DFT results

We ran Stillinger-Weber (force field) on Cd3Se2Te [#44] and found that its lowest optical phonon at the zone centre (negative if imaginary) is 74.41 cm⁻¹.